DFT results

* Mn2Fe3Pt2Pd (space group Pmm2): DFT-PBEsol (remark: not the ground state; doubtful) magnetic moment 16.58 μB/formula unit